r2SCAN with HSE06 band edges gives lithium substituting for calcium in VCa2O4Cl (space group Pbcm) (4d site at (0.36, 0.53, 0.25)) (remark: further charges may be stable) a luminescence band width at 300 K for capture of an electron by the defect with charge 0 of 0.70 eV.

DFT (r2SCAN) predicts that a (2-1-11) slab of Co3Se4 (space group P-31m) has a workfunction of 5.30 eV.

DFT (PBEsol) gives RbLiMoO4 (space group P31c) (+0.5% biaxial strain in the (0001) plane) a mean atomic volume of 18.0 Å^3/atom.

DFT (r2SCAN) gives Ta2ZnSr3O9 (space group P-3m1) a mean atomic volume of 13.0 Å^3/atom.

DFT (r2SCAN) gives CoSi2(001)/Si(001) interface, sevenfold-coordinated structure, with Zr substituted for Co (areal density 0.84 × 10¹⁴ cm⁻²) (remark: another sort of site lies lower; the contact is strongly strained; an idealized interface; this method failed its lab check) a bulk-to-interface segregation energy ΔE_seg (CoSi2 bulk reference) of -3.35 eV.

r2SCAN+U predicts that LiVF3 (space group R3c) has a V quadrupolar coupling magnitude of 0.088 MHz, a highest V NQR frequency of 0.019 MHz, a zz component of the F electric-field-gradient tensor in its principal axis system of 5.01 ×10²¹ V/m² and a F quadrupolar asymmetry parameter η_Q of 0.56.

r2SCAN and r2SCAN+rVV10 predicts that Mg2SnSiAs4 (space group I-4) (remark: signs depend on the cell's orientation) has a linear electrooptic coefficient r63 (electronic only) of 3.87 pm/V, a linear electrooptic coefficient r41 (electronic only) of 3.61 pm/V, a linear electrooptic coefficient r51 (electronic only) of 0.82 pm/V and a linear electrooptic coefficient r13 (electronic only) of 0.88 pm/V.

r2SCAN+U predicts that ι-Ce7O12 has a plasma frequency ω_p of 0.22 eV, a square root of the mean-square Fermi velocity of 0.12 ×10⁵ m/s, a product of resistivity and mean free path of 139 ×10⁻¹⁶ Ω m², a smallest principal plasma frequency of 0.19 eV, a highest plasma frequency ω_p in any direction of 0.26 eV and a best-axis ρλ of 104 ×10⁻¹⁶ Ω m².

HSEsol gives Bi2CaTe4 (space group R-3m) a formation energy per atom of -0.69 eV/atom.

SOGGA predicts that Al3PtFe2 (space group P4/mmm) (+2% uniaxial deformation along [100]) has a density of states within about 0.2 eV of the Fermi energy of 0.706 states/eV per atom, a spin polarization near the Fermi level of -45.06 %, a maximum local spin moment of 0.306 μ_B, a strain energy E_s of 1.502 meV/atom and a stress along the uniaxial loading direction (positive for tension) of 2.088 GPa.

DFT (r2SCAN) gives Zn2CuNi (space group P4/mmm) an ε_2 at 3 eV excluding the intraband (Drude) term of 14 and an ε_2 at 5 eV excluding the intraband (Drude) term of 8.0.

DFT (r2SCAN) predicts that InZr4Si4 (space group Immm) has a first-stage gravimetric Al uptake capacity of 27.3 %.

r2SCAN+rVV10 gives MnZrAs (space group Pnma) a computed bandgap energy of 0.00 eV.

r2SCAN+rVV10 predicts that P6/mmm ZrB2(11-20) on Pnma LaInO3(110) has a shortest interfacial contact distance of 1.42 angstrom and an interfacial dipole of 0.77 eV.

DFT (r2SCAN) predicts that Fe3Ce4B6 (space group R-3m) has a mean atomic volume of 13.8 Å^3/atom.

r2SCAN+rVV10 with HSE06 band edges predicts that indium substituting for cadmium in ZnCd4Te5 (space group R3m) (crystallographic site 3a located at 0, 0, 0.2) has an E(1+/0) - E_VBM of 1.56 eV and an E_CBM - E(1+/0) of 0.01 eV.

DFT (r2SCAN) gives TlNa (space group Fd-3m) an ε_2 at 0.5 eV excluding the intraband (Drude) term of 36, an ε_2 at 0.75 eV excluding the intraband (Drude) term of 28, an ε_2 at 1 eV excluding the intraband (Drude) term of 24, an ε_2 at 1.25 eV excluding the intraband (Drude) term of 30, an ε_2 at 1.5 eV excluding the intraband (Drude) term of 36 and an ε_2 at 2 eV excluding the intraband (Drude) term of 23.

Measurements on Ga2HgSe4 (thiogallate, I-4) find a smallest direct gap of 1.95 eV (300 K, optical). DFT (PBEsol) gives Ga2HgSe4 (space group P-42m) a computed E_g^dir of 0.823 eV.

HSE06 + spin-orbit coupling gives holes in HfTiO4 (space group P1) a maximum S²σ/τ at 300 K of 11 ×10¹⁰ W/(m K² s), a maximum S²σ/τ at 600 K of 24 ×10¹⁰ W/(m K² s) and a maximum S²σ/τ at 900 K of 30 ×10¹⁰ W/(m K² s).

hybrid DFT (HSE06) predicts that V8InCa7O16 (space group C2) has a mass density of 4.68 g/cm^3 and a formation energy with respect to competing phases of 118 meV/atom.

hybrid DFT (HSE06) gives Al2SeS (space group R3m) a formation energy per atom of -0.91 eV/atom.

r2SCAN+rVV10 predicts that Cs5Br4Cl (space group Immm) has an average frequency weighted by the Cs partial VDOS of 54 cm^-1, an average frequency weighted by the Br partial VDOS of 70 cm^-1 and an average frequency weighted by the Cl partial VDOS of 100 cm^-1.

r2SCAN+U gives LaV(PO4)2 (space group C2/m) a mean local plus induced spin moment per V atom of 2 μ_B.

DFT (r2SCAN) predicts that PtRh2Mg3GdLa2 (space group Amm2) has a g(E_F) of 0.56 per eV per atom.

DFT (r2SCAN) gives Pd6HfY (space group P4/mmm) a mean atomic volume of 16.4 Å^3/atom.

DFT (r2SCAN) gives Ga2CoSm (space group Cmmm) a Sm 5d PDOS at E_F (states/eV/Sm atom) of 0.57, a Co 3d PDOS at E_F (states/eV/Co atom) of 0.80, a Ga 4s PDOS at E_F (states/eV/Ga atom) of 0.012 and a Ga 4p PDOS at E_F (states/eV/Ga atom) of 0.32.

r2SCAN+U predicts that Ti7Cr2O17 (space group P-1) has an energy separation to the next valence band of the same spin of 0.24 eV.

TM gives L12 YAl3 (space group Pm-3m) a computed bandgap energy of 0.00 eV.

DFT (r2SCAN) predicts that Sn2Mg2BaO7 (space group I4/mmm) has a centre of the most intense infrared absorption band of 442 cm^-1, an intensity of the strongest IR band of 2199 km/mol, a total infrared intensity of 8674 km/mol and a maximum polar LO phonon wavenumber of 776 cm^-1.

r2SCAN + spin-orbit coupling gives p-type carriers in Ca2BaO3 (space group P-3m1) a maximum S²σ/τ at 300 K of 21 ×10¹⁰ W/(m K² s), a maximum S²σ/τ at 600 K of 47 ×10¹⁰ W/(m K² s) and a maximum S²σ/τ at 900 K of 53 ×10¹⁰ W/(m K² s).

DFT (r2SCAN) gives the (012) surface of La3CuO6 (space group P2/m) (ending in O over O and LaO, from the bulk band edges) a valence band maximum below the vacuum level of 5.72 eV.

DFT (r2SCAN) predicts that SrAu4As2 (space group P42/mnm) has a g(E_F) of 0.28 per eV per atom.